At the r2SCAN shifted to the HSE06 gap level, Ca$_3$ZnAl$_4$O$_{10}$ (space group Pca2$_1$) shows a refractive index at 589 nm (along a) of 1.69, a refractive index at 589 nm (along b) of 1.70 and a refractive index at 589 nm (along c) of 1.69.
According to r²SCAN, CuSbF$_7$ (space group Imma) has a mean on site force constant (Cu) of 226 N/m, a mean on site force constant (Sb) of 800 N/m and a mean on site force constant (F) of 157 N/m.
According to GGA-PBEsol, LuAl$_2$GaN$_4$ (space group Pmm2) has a transverse speed of sound in a polycrystal of 3.411 km/s and an elastic Debye temperature of 496.3 K.
At the r2SCAN+rVV10 level, P4mm PbTiO3(100) on I-42m Cu2CdGeSe4(001) shows a work of separation of 0.82 J/m², a shortest distance across of 1.93 Å and an interface dipole of -0.05 eV.
At the r²SCAN level, Sc$_4$CoPd$_3$ (space group Im$\bar{3}$m) shows a largest atomic moment of 1.59 μB, a magnetisation of 0.09 T, a size of the spin polarisation at Fermi level of 17 % and a lead of parallel spins over the best other order of 14 meV per magnetic atom.
At the r2SCAN shifted to the HSE06 gap level, KLa(CO$_3$)$_2$ (space group C2/c) shows a refractive index at 589 nm (at 25° from c) of 1.56, a refractive index at 589 nm (at 47° from a) of 1.69 and a refractive index at 589 nm (along b) of 1.70.
At the r2SCAN+rVV10 level, NbPdSe$_5$ (space group Cmcm) shows a volume of 22.5 Å³/atom.
According to r²SCAN, BaCuTiS$_3$ (space group Cmcm) has a rms displacement at 298 K (Ti, a) of 0.089 Å, a rms displacement at 298 K (Ti, b) of 0.092 Å, a rms displacement at 298 K (Ti, c) of 0.088 Å, a rms displacement at 298 K (S, a) of 0.085 Å, a rms displacement at 298 K (S, b) of 0.087 Å and a rms displacement at 298 K (S, c) of 0.081 Å.
According to r²SCAN, K$_2$LiCrH$_6$ (space group P$\bar{3}$m1) has a largest spin moment within a sphere of 2.13 μB.
According to r2SCAN+rVV10, Bi3SBr7 (space group P3m1) has an exfoliation energy of 11.8 meV/Å², an exfoliation energy of 62 meV/atom and a layer step in vacuum level of 0.02 eV.
According to r²SCAN, Mg$_5$Ni$_4$Ag (space group P4/mmm) has a resistivity times mean free path along worst axis of 19.6 ×10⁻¹⁶ Ω m².
At the HSE level, the (11$\bar{1}$) facet of Rb$_2$GeS$_3$ (space group C2/m) (outermost layer Rb, subsurface S, from the bulk band edges) shows a surface electron affinity of 1.85 eV.
At the SCAN level, ordered Mg$_{0.75}$Zn$_{0.25}$S (space group P$\bar{4}$3m) shows a theoretical band gap of 3.55 eV.
At the r²SCAN level, BaZnSi$_3$O$_8$ (space group P$\bar{1}$) (temperature: 300 K) shows a lattice thermal conductivity (a) of 1.4 W/(m K), a lattice thermal conductivity (b) of 2.2 W/(m K) and a lattice thermal conductivity (c) of 1.4 W/(m K).
At the r²SCAN level, CaIrO3F (space group Pbcn) shows a volume of 12.3 Å³/atom.
According to r²SCAN, Pt$_3$Se$_2$ (space group R32) has a permittivity at 633 nm (ε1) of -5.3 and a permittivity at 633 nm (ε2) of 21.